Simulation summary

trigonal Al3N2P in P3m1, no. 156 was studied in vdW-DF-cx, where its conventional cell volume equals 80.81 Å³ and its number of formula units Z equals 1.

tetragonal BaSrAg in I4mm, no. 107 was studied in r²SCAN, where its conventional cell volume (Z = 2) equals 244.6 Å³.

cubic LiMg6AlO8 in Fm-3m, no. 225 was studied in r2SCAN+rVV10, where its volume of the conventional unit cell equals 572.8 Å³ and its number of formula units Z equals 4.

trigonal Ca3N2 in P-3m1, no. 164 was studied in r²SCAN, where its conventional cell volume (Z = 1) equals 85.65 Å³.

Within r2SCAN+rVV10, orthorhombic Bi2IrO7 in Cmmm, no. 65 is found to have a conventional cell volume of 291.0 Å³, a number of atoms in the cell of 20 and a volume per atom of 14.55 Å³.

orthorhombic KCu2O4 in Cmmm, no. 65 was studied in r²SCAN, where its volume of the unit cell (14 atoms) equals 214.5 Å³ and its volume per atom equals 15.32 Å³.

Within GGA-PBEsol, orthorhombic ScZnIn2 in Cmcm, no. 63 is found to have a cell volume of 318.7 Å³ and a number of formula units Z of 4.

Within HSE06, rhombohedral CdSiCl6 in R-3, no. 148 is found to have a volume of the conventional unit cell (hexagonal axes) of 543.7 Å³ and a number of atoms in the cell of 24.

cubic LiTaPtZn in F-43m, no. 216 was studied in N12, where its unit cell volume equals 227.6 Å³ and its number of atoms in the cell equals 16.

trigonal Pb2H2O2ClBr in P3m1, no. 156 was studied in SevenNet-0 (machine-learned potential), where its cell volume (8 atoms) equals 162.4 Å³ and its volume per atom equals 20.30 Å³.

tetragonal SrScO2 in P4/mmm, no. 123 was studied in r2SCAN+rVV10, where its conventional cell volume (4 atoms) equals 60.44 Å³.

Within GGA-PBE, orthorhombic HfZrN2 in Pmmn, no. 59 is found to have a unit cell volume of 95.28 Å³, a number of formula units Z of 2 and a volume per atom of 11.91 Å³.

Within r²SCAN, MoRe3B4 in P-6m2 is found to have a unit cell volume of 85.12 Å³ and a number of atoms in the cell of 8.

Within r²SCAN, trigonal Mg3Sb2 in P-3m1, no. 164 is found to have a cell volume V (Z = 1) of 130.9 Å³.

Sc6GeS5 in C2/m was studied in GGA-PBEsol, where its cell volume equals 422.0 Å³ and its number of atoms in the cell equals 24.

tetragonal CaTi2Ir2 in I4/mmm, no. 139 was studied in MACE-MPA-0 (machine-learned potential), where its volume of the conventional unit cell (10 atoms) equals 196.2 Å³.

Within WC, orthorhombic PbCdTe2 in Pmn21, no. 31 is found to have a unit-cell volume (Z = 2) of 247.2 Å³ and a volume per atom of 30.89 Å³.

Within PET-MAD-S 1.6 (machine-learned potential), rhombohedral BaCdSeTe in R3m, no. 160 is found to have a conventional cell volume (hexagonal axes) of 382.4 Å³ and a number of atoms in the cell of 12.

Within r²SCAN, SrMgAuAg in R3m is found to have a unit cell volume (hexagonal axes, 12 atoms) of 304.8 Å³.

rhombohedral NaTaN2 in R-3m, no. 166 was studied in GGA-PBEsol, where its conventional cell volume (hexagonal axes, Z = 3) equals 141.8 Å³.

hexagonal Co6BGa2 in P-62m, no. 189 was studied in PET-OMat-S (machine-learned potential), where its unit cell volume equals 98.64 Å³, its number of formula units Z equals 1 and its volume per atom equals 10.96 Å³.

orthorhombic TaNiTe5 in Cmcm, no. 63 was studied in LDA, where its unit cell volume equals 702.5 Å³, its number of atoms in the cell equals 28 and its volume per atom equals 25.09 Å³.

monoclinic Na4Al2Sc2Te5Se3 in Cm, no. 8 was studied in GGA-PBEsol, where its volume of the conventional unit cell equals 815.1 Å³ and its number of formula units Z equals 2.

tetragonal PtCuAl4 in P4/mmm, no. 123 was studied in EAM (force field), where its conventional cell volume (Z = 1) equals 104.4 Å³.

monoclinic Co5Ir3 in C2/c, no. 15 was studied in r²SCAN, where its cell volume V (32 atoms) equals 392.0 Å³.

cubic PtN2 in Pa-3, no. 205 was studied in GGA-PBEsol, where its unit-cell volume equals 110.6 Å³ and its number of formula units Z equals 4.

Within PBE+D3(BJ), trigonal Nb2S3Te in P3m1, no. 156 is found to have a unit cell volume of 121.1 Å³ and a number of formula units Z of 1.

rhombohedral Hf5C2N3 in R-3m, no. 166 was studied in GGA-PBE, where its conventional cell volume (hexagonal axes, Z = 3) equals 361.1 Å³.

trigonal Zr3Ti3FeSe2 in P31m, no. 157 was studied in GGA-PBEsol, where its unit cell volume (Z = 2) equals 305.0 Å³.

Within HSE06, monoclinic La2TaO4(PO4) in P21, no. 4 is found to have a unit-cell volume of 332.2 Å³ and a number of formula units Z of 2.

Within r²SCAN, Ca3BeN2O in P4/mmm is found to have a cell volume (Z = 1) of 99.55 Å³.

Within PET-OMat-S (machine-learned potential), monoclinic Sr8TeSe3H8 in C2/m, no. 12 is found to have a volume of the unit cell of 845.8 Å³ and a number of formula units Z of 2.